DFT results

compound  symmetry  system  functional  remark  result
Pb3(IO3)2Cl4  C2/c  -  r2SCAN meta-GGA  -  vibrational free energy (50 K) 41 meV/atom; vibrational free energy (100 K) 35 meV/atom; vibrational free energy (200 K) 13 meV/atom; vibrational free energy (298 K) -19 meV/atom; vibrational free energy (600 K) -157 meV/atom; vibrational free energy (1000 K) -397 meV/atom
La2CuZrO6  P21/m  -  r2SCAN meta-GGA  -  distance to the next valence band of its spin 0.12 eV
Bi4Nb2O11  P-1  -  r2SCAN meta-GGA  -  shear modulus 41.8 GPa; Young's modulus 106 GPa; Poisson ratio 0.27; density 8.02 g/cm³; hydrostatic bulk modulus 71.5 GPa; universal anisotropy index 1.0
SnTlP  P6₃mc, no. 186  -  r2SCAN+rVV10  -  energy of formation -0.03 eV/atom
InPd₂La  Pmma, no. 51  -  r2SCAN meta-GGA  -  width of hyperbolic range 0.00 eV; mean interband ε2 from 800 to 2500 nm 32
CsKPdICl3  Pm  -  HSE06 hybrid DFT  -  mean distance from Cl to its nearest neighbour 2.330 Å; mean distance from I to its nearest neighbour 2.589 Å
C₁₂H₂₈NiP₂Se₄  P2₁/c, no. 14  at 4.5 GPa  DD-RSH-CAM  -  calculated band gap 5.23 eV
SnHfZrSe₆  P3m1, no. 156  -  HSE12  -  calculated band gap 1.19 eV
SnZnAsP  R3m, no. 160  electrons  r2SCAN+SOC  The undoped crystal's own electrons and holes change the coefficient by 10 μV/K or more up to 10¹⁸ per cm³ at 600 K and up to 10¹⁹ at 900 K, and the second set's often at heavier doping and lower temperature too. Those values hang on the gap, and on giving electrons and holes the same relaxation time. r2SCAN usually makes a gap too narrow. HSE06 gives these bands a gap of 0.57 eV  highest power factor over relaxation time (300 K) 10 ×10¹⁰ W/(m K² s); highest power factor over relaxation time (600 K) 30 ×10¹⁰ W/(m K² s); highest power factor over relaxation time (900 K) 54 ×10¹⁰ W/(m K² s)
Ag5BiTe4  Pmmn  -  r2SCAN+rVV10  -  volume 25.9 Å³/atom
InBiSe₃  R3m, no. 160  -  r2SCAN and r2SCAN+rVV10  signs depend on the cell's orientation  ions' part of the Pockels coefficient (r33) -3.56 pm/V; ions' part of the Pockels coefficient (r22) 3.41 pm/V; ions' part of the Pockels coefficient (r51) 2.78 pm/V; ions' part of the Pockels coefficient (r13) 0.57 pm/V
RbVF₄·2H₂O  C2/c, no. 15  -  r2SCAN+U  -  mean phonon frequency (Rb) 71 cm-1; mean phonon frequency (V) 313 cm-1; mean phonon frequency (O) 448 cm-1; mean phonon frequency (H) 1701 cm-1; mean phonon frequency (F) 268 cm-1
SrCa5Sb4  C2/m  -  r2SCAN+rVV10  -  calculated band gap 0.51 eV
beta-AlNa₃F₆  Immm, no. 71  holes  r2SCAN+SOC  -  Seebeck coefficient at 300 K (doping 1e+18 per cm³) 819 μV/K; Seebeck coefficient at 300 K (doping 1e+19 per cm³) 621 μV/K; Seebeck coefficient at 300 K (doping 1e+20 per cm³) 423 μV/K; Seebeck coefficient at 300 K (doping 1e+21 per cm³) 227 μV/K
infinite-layer CuCaO₂  -  substitutional potassium on the calcium site (K_Ca), 1-in-8 replacement  DFT (PBEsol)  -  density of states within about 0.4 eV of the Fermi level 0.277 states/eV per atom
monoclinic HfO₂  P2₁/c, no. 14  tungsten-oxygen pair (W_Hf–Oᵢ)  HSE06 hybrid DFT  the host may rearrange around W_Hf–O_i(-3)  net spin moment (charge -3) 3 μB